Sc₃CSbN (P3̄m1, #164)
functional: r2SCAN
energy above the ground-state hull: 93 meV per atom
cohesive energy: 5.72 eV atom⁻¹
electronic DOS g(EF): 0.24 per eV per atom
unrenormalised electronic heat capacity coefficient: 3.36 mJ/(mol K²)
mass density: 4.96 g/cc
spin-orbit-corrected formation energy per atom: -1.218 eV atom⁻¹

Ru₂AlSn (P4/mmm, #123)
functional: PBEsol+DMFT
γ: 3.368 mJ/(mol K²)

La₆CoNi₃ (P2₁/c, #14)
functional: r2SCAN
energy above the ground-state hull: 85 meV per atom
cohesive energy: 4.33 eV atom⁻¹
electronic DOS g(EF): 0.91 per eV per atom
unrenormalised electronic heat capacity coefficient: 21.5 mJ/(mol K²)
mass density: 6.57 g/cc

MgZn2Al6 (C2/m)
functional: r2SCAN
energy above the ground-state hull: 87 meV per atom
cohesive energy: 2.88 eV atom⁻¹
electronic DOS g(EF): 0.36 per eV per atom
unrenormalised electronic heat capacity coefficient: 7.65 mJ/(mol K²)
mass density: 3.60 g/cc

Ba₂SnBi₃ (Pnma, #62)
functional: r2SCAN+rVV10
energy above the ground-state hull: 43 meV per atom
cohesive energy: 3.34 eV atom⁻¹
electronic DOS g(EF): 0.32 per eV per atom
unrenormalised electronic heat capacity coefficient: 4.62 mJ/(mol K²)
mass density: 7.64 g/cc
spin-orbit-corrected formation energy per atom: -0.750 eV atom⁻¹

non-crystalline 56.1Ta₂O₅·37.4SiO₂·6.5Al₂O₃
functional: r2SCAN+rVV10
remark: a learned potential made the glass
phonon entropy at room temperature: 2.26 k_B per atom
zero-point energy (ZPE): 79.9 meV per atom

M-type GdTaO4 (C2/c)
functional: r2SCAN, quasi-harmonic to first order, at constant pressure, with the electrons' part, if any
Cp(300 K) from r2SCAN: 116.4 J/(mol K)

Rb₃Ag₃P₂ (R3̄m, #166)
functional: r2SCAN+rVV10
phonon contribution to the entropy (T = 50 K): 73.6 J/(mol K)
phonon contribution to the entropy (T = 100 K): 164.0 J/(mol K)
phonon contribution to the entropy (T = 200 K): 281.6 J/(mol K)
phonon contribution to the entropy (T = 298 K): 356.8 J/(mol K)
phonon contribution to the entropy (T = 600 K): 492.8 J/(mol K)
phonon contribution to the entropy (T = 1000 K): 594.4 J/(mol K)